First-principles data

NbRuIrCu (Pmmm)
functional: mBEEF
unit-cell volume (Z = 1): 55.33 Å³

MgHg3SeTe3 (R3m)
functional: PET-MAD-S 1.6 (machine-learned potential)
unit-cell volume (hexagonal axes): 799.0 Å³
number of atoms in the cell: 24
volume per atom: 33.29 Å³